DFT results

We ran r2SCAN+rVV10 on P6/mmm TiB<sub>2</sub>(0001) on P6<sub>3</sub>/mmc Ru(0001), lattice match 2 and found that its work of separation is 5.79 J/m², its shortest distance across is 2.40 Å and its contact potential is -0.279 eV.
When the lanthanum silver gold silicide LaAgAuSi<sub>2</sub> in I-4m2 is calculated with r2SCAN, the volume is 19.6 Å³ per atom.
We ran HSE06 on Nb<sub>2</sub>TiGeC<sub>4</sub> in P3m1 (in the Nb<sub>2</sub>TiSiC<sub>4</sub> lattice) and found that its density of states within about 0.2 eV of the Fermi level is 0.321 states/eV per atom.
We ran HSE06 on Cs3Cr2O8H in C2/c and found that its theoretical least direct gap is 4.46 eV and its theoretical band gap with spin-orbit coupling is 4.44 eV.
We ran DD-RSH-CAM+SOC on BaSnF₆ in No. 166 (uniaxial strain ∥ [112̄0]: +2%, transverse dimensions constant) and found that its theoretical band gap is 11.86 eV.
We ran r2SCAN on BaPtAuZn2 in I4mm and found that its elastic constant (C11) is 102 GPa, its elastic constant (C12) is 40.6 GPa, its elastic constant (C13) is 70.3 GPa, its elastic constant (C33) is 93.3 GPa, its elastic constant (C44) is 26.1 GPa and its elastic constant (C66) is 10.0 GPa.
We ran BEEF-vdW on CsKAsH in P3m1 and found that its mean electron effective mass is 0.25 electron masses.
We ran PBEsol on RbCuMnS2 in I-4m2 and found that its net magnetic moment is 1.00 μB per atom.
When electrons in PdAl in P213 is calculated with r2SCAN + spin-orbit coupling (remark: The undoped crystal's own electrons and holes change the coefficient by 10 μV/K or more up to 10²¹ per cm³ at 300 K, up to 10²¹ at 600 K and up to 10²¹ at 900 K, and the second set's often at heavier doping and lower temperature too. Those values, of which some even have their sign reversed, hang on the overlap, and on giving electrons and holes the same relaxation time. HSE06 gives these bands no gap), the Seebeck coefficient at 600 K (doping 1e+18 per cm³) is 25 μV/K, the Seebeck coefficient at 600 K (doping 1e+19 per cm³) is 25 μV/K, the Seebeck coefficient at 600 K (doping 1e+20 per cm³) is 25 μV/K and the Seebeck coefficient at 600 K (doping 1e+21 per cm³) is 22 μV/K.
When Y<sub>4</sub>PTeS<sub>2</sub> in P2/m is calculated with r2SCAN, the band centre from the Fermi level (filled shells, Te 5p) is -4.33 eV, the electrons per atom (filled shells, S 3p) is 4.7 and the band centre from the Fermi level (filled shells, S 3p) is -5.28 eV.
We ran r2SCAN+D3(BJ) on the titanium tin selenide TiSn<sub>2</sub>Se<sub>6</sub> in P-31m and found that its lowest optical phonon at the zone centre (negative if imaginary) is -58.13 cm⁻¹.
We ran r2SCAN on Sr8Zr2Ta19Fe14Co7Sn5Sb16S8 in Imm2 and found that its density is 9.04 g/cm³, its energy above competing phases is 36 meV/atom and its cohesive energy is 5.17 eV/atom.
We ran HSE06 on the chalcopyrite BeSiAs<sub>2</sub> (101) surface (terminated by a half-occupied layer of As, with Be beneath, from the bulk band edges) and found that its surface electron affinity is 3.43 eV.
We ran r2SCAN on the calcium gold gallium germanide Ca<sub>2</sub>Au<sub>4</sub>Ga<sub>3</sub>Ge in P-4m2 and found that its shear modulus is 20.2 GPa, its Young's modulus is 56.0 GPa, its Poisson ratio is 0.39, its density is 9.37 g/cm³, its hydrostatic bulk modulus is 82.0 GPa and its universal anisotropy index is 0.34.
We ran HSE06 on Ca2SnPb3Te6 in C2 and found that its formation energy is -0.88 eV per atom.
When the rhodium vanadium germanide Rh<sub>2</sub>VGe in I4/mmm is calculated with PBEsol, the resistivity at 300 K (a) is 79 μΩ cm and the resistivity at 300 K (c) is 26 μΩ cm.
We ran r2SCAN+rVV10 on C24H24CuN6O8S2 in P-1 and found that its electrons per atom (filled shells, N 2p) is 3.4, its band centre from the valence band top (filled shells, N 2p) is -5.32 eV, its electrons per atom (filled shells, H 1s) is 0.6, its band centre from the valence band top (filled shells, H 1s) is -6.64 eV, its electrons per atom (filled shells, Cu 3d) is 9.3 and its band centre from the valence band top (filled shells, Cu 3d) is -2.20 eV.
We ran r2SCAN on scheelite-type strontium chromate and found that its rms displacement at 298 K (Sr, c) is 0.088 Å, its rms displacement at 298 K (Sr, perpendicular to c) is 0.103 Å, its rms displacement at 298 K (Cr, c) is 0.087 Å, its rms displacement at 298 K (Cr, perpendicular to c) is 0.085 Å, its rms displacement at 298 K (O, c) is 0.114 Å and its rms displacement at 298 K (O, perpendicular to c) is 0.116 Å.
When Pmmn Cu<sub>3</sub>Sn(100) on I4/mcm Mo<sub>5</sub>Si<sub>3</sub>(101) is calculated with r2SCAN+rVV10, the work of separation is 3.02 J/m², the shortest distance across is 2.41 Å and the contact potential is 0.203 eV.
We ran r2SCAN + spin-orbit coupling on NASICON-type KZr<sub>2</sub>(AsO<sub>4</sub>)<sub>3</sub> and found that its r2SCAN gap with the coupling is 5.03 eV.
When AgAsO<sub>4</sub> in C2/c is calculated with r2SCAN, the electrons per atom (filled shells, Ag 4d) is 9.0, the band centre from the valence band top (filled shells, Ag 4d) is -3.53 eV, the electrons per atom (filled shells, As 4s) is 0.5, the band centre from the valence band top (filled shells, As 4s) is -8.48 eV, the electrons per atom (filled shells, As 4p) is 1.2 and the band centre from the valence band top (filled shells, As 4p) is -4.52 eV.
When the yttrium rhodium sulfide Y<sub>5</sub>RhS<sub>4</sub> in I4/mmm is calculated with r2SCAN, the width of hyperbolic range is 0.00 eV and the mean interband ε2 from 800 to 2500 nm is 23.
When the barium lead sulfide BaPb<sub>4</sub>S<sub>5</sub> in Immm is calculated with HSE06, the theoretical band gap is 1.57 eV.
When the Hf-Zr-Ni compound HfZrNi in Fmmm is calculated with r2SCAN, the volume is 18.0 Å³ per atom.